DFT results

1. RaPb5Br12 in C2/m: r²SCAN+rVV10 energy above hull 66 meV/atom, cohesive energy 3.17 eV/atom, density 5.65 g/cm³, formation energy with spin-orbit coupling -1.152 eV/atom
2. ordered Rb0.5K0.5NH2 in Pm: r²SCAN+rVV10 energy above hull 6 meV/atom, cohesive energy 3.02 eV/atom, density 2.37 g/cm³
3. KPbAsCl6 in P312: r²SCAN+rVV10 energy above hull 86 meV/atom, cohesive energy 2.99 eV/atom, density 3.23 g/cm³, formation energy with spin-orbit coupling -1.287 eV/atom
4. Na8As2Po in Immm: r²SCAN+rVV10 energy above hull 17 meV/atom, cohesive energy 2.24 eV/atom, density 3.28 g/cm³, formation energy with spin-orbit coupling -0.616 eV/atom
5. K7TaAs4 in Pmn21: r²SCAN+rVV10 energy above hull 0.0 meV/atom, cohesive energy 2.88 eV/atom, density 3.31 g/cm³, formation energy with spin-orbit coupling -0.628 eV/atom
6. C15H11ClO2 in P-1: r²SCAN+rVV10 energy above hull 230 meV/atom, cohesive energy 5.23 eV/atom, density 1.56 g/cm³
7. Rb3Tl3CuCl8 in C2/m: r²SCAN+U+rVV10 energy above hull 84 meV/atom, density 3.99 g/cm³, formation energy with spin-orbit coupling -1.404 eV/atom
8. Ac2AuP2O in C2/m: r2SCAN energy above hull 0.0 meV/atom, cohesive energy 5.27 eV/atom, density 8.74 g/cm³, formation energy with spin-orbit coupling -1.928 eV/atom
9. RbHg2InI4 in P1: r²SCAN+rVV10 energy above hull 95 meV/atom, cohesive energy 2.02 eV/atom, density 5.50 g/cm³, formation energy with spin-orbit coupling -0.640 eV/atom
10. LiYCoF6 in P42nm: r²SCAN+U energy above hull 82 meV/atom, density 3.90 g/cm³
11. RbHg2F in Cmcm: r²SCAN+rVV10 energy above hull 132 meV/atom, cohesive energy 2.13 eV/atom, density 7.59 g/cm³, formation energy with spin-orbit coupling -1.299 eV/atom
12. PrZn2PN4 in I-42m: r2SCAN (remark: 4f levels left out) energy above hull 0.0 meV/atom, density 6.33 g/cm³
13. TiSn2O4 in P42/mbc: r2SCAN energy above hull 23 meV/atom, cohesive energy 5.43 eV/atom, density 5.38 g/cm³, formation energy with spin-orbit coupling -2.197 eV/atom
14. KAuBr2 in R-3m: r²SCAN+rVV10 energy above hull 153 meV/atom, cohesive energy 2.85 eV/atom, density 3.92 g/cm³, formation energy with spin-orbit coupling -0.906 eV/atom
15. Mn2Sb3O5I3 in P-1: r²SCAN+U+rVV10 energy above hull 0.0 meV/atom, density 5.19 g/cm³, formation energy with spin-orbit coupling -1.339 eV/atom
16. Rb2VBrCl6 in C2: r²SCAN+rVV10 energy above hull 85 meV/atom, cohesive energy 3.26 eV/atom, density 3.06 g/cm³
17. NiAs2O6 in P-31m: r²SCAN+U energy above hull 0.0 meV/atom, density 5.76 g/cm³
18. Rb4KCuSb2 in R-3m: r²SCAN+rVV10 energy above hull 25 meV/atom, cohesive energy 2.20 eV/atom, density 3.72 g/cm³, formation energy with spin-orbit coupling -0.451 eV/atom
19. Li2GaBS4 in I-4: r2SCAN energy above hull 16 meV/atom, cohesive energy 4.04 eV/atom, density 2.65 g/cm³
20. Na6GeI8 in Fm-3m: r²SCAN+rVV10 energy above hull 7 meV/atom, cohesive energy 2.73 eV/atom, density 3.98 g/cm³, formation energy with spin-orbit coupling -1.217 eV/atom
21. TaNbS4 in Pm: r²SCAN+rVV10 energy above hull 0.0 meV/atom, density 5.65 g/cm³, formation energy with spin-orbit coupling -1.220 eV/atom, cohesive energy with spin-orbit coupling 5.69 eV/atom
22. Na3NpO4 in Fmmm: r2SCAN energy above hull 0.0 meV/atom, cohesive energy 4.91 eV/atom, density 5.82 g/cm³, formation energy with spin-orbit coupling -2.559 eV/atom
23. NaCdSbTe3 in P21/m: r²SCAN+rVV10 energy above hull 51 meV/atom, cohesive energy 2.60 eV/atom, density 5.47 g/cm³, formation energy with spin-orbit coupling -0.468 eV/atom
24. CsNpF8 in P4/nmm: r2SCAN energy above hull 0.0 meV/atom, cohesive energy 4.16 eV/atom, density 5.07 g/cm³, formation energy with spin-orbit coupling -2.994 eV/atom
25. Ba2AgUS5 in Cmc21: r²SCAN+rVV10 energy above hull 23 meV/atom, cohesive energy 5.00 eV/atom, density 5.50 g/cm³, formation energy with spin-orbit coupling -1.785 eV/atom
26. gamma-Sb2O3: r2SCAN energy above hull 33 meV/atom, cohesive energy 4.09 eV/atom, density 5.58 g/cm³, formation energy with spin-orbit coupling -1.358 eV/atom [experiment: Sb2O3 (II, octahedral, Fd-3m): formation enthalpy -166.6 kcal/mol (298 K); Sb2O3 (phase not stated): cohesive energy 4.14 eV per atom (heats of formation), density 5.5 g/cm³ (specific gravity, commercial pigment or extender grade)]
27. Nb3SeI7 in P3m1: r²SCAN+rVV10 energy above hull 0.0 meV/atom, cohesive energy 3.76 eV/atom, density 6.03 g/cm³, formation energy with spin-orbit coupling -0.728 eV/atom
28. GdSb2O4Cl in P4/mmm: r2SCAN energy above hull 44 meV/atom, cohesive energy 4.88 eV/atom, density 6.52 g/cm³, formation energy with spin-orbit coupling -2.143 eV/atom
29. C14H12Cl2N2 in P21/c: r²SCAN+rVV10 energy above hull 314 meV/atom, cohesive energy 4.95 eV/atom, density 1.54 g/cm³
30. NaCaCrH6 in F-43m: r2SCAN energy above hull 0.0 meV/atom, cohesive energy 2.66 eV/atom, density 2.13 g/cm³
31. LiZrSbS4 in Imma: r2SCAN energy above hull 7 meV/atom, cohesive energy 4.32 eV/atom, density 3.58 g/cm³, formation energy with spin-orbit coupling -1.223 eV/atom
32. Tl2CeUS4 in P2/m: r²SCAN+rVV10 energy above hull 57 meV/atom, cohesive energy 4.92 eV/atom, density 6.87 g/cm³, formation energy with spin-orbit coupling -1.448 eV/atom